Simulation summary

Compound & Space group & Functional & Remark & Result \\
\hline
MnSiN2 & R-3m & DFT (r2SCAN) & not the ground state & cell volume (hexagonal axes) 120.7 Å³; number of formula units Z 3; volume per atom 10.05 Å³ \\
CeCu2Si2 & I4/mmm & PBEsol, at 300 K with vibrations, on the crystal relaxed again in that & - & unit-cell volume (Z = 2) 159.6 Å³ \\
Rb4AuI2Cl & P2/m & r2SCAN+D4 & - & unit-cell volume 351.4 Å³; number of formula units Z 1 \\
HgCd5S2Te4 & P3m1 & DFT (PBEsol) & - & unit cell volume 371.3 Å³; number of formula units Z 1; volume per atom 30.94 Å³ \\